At the r2SCAN meta-GGA level, Mg2ScSr in P4/mmm shows a Sc magnetic moment of 0.18 Bohr magnetons.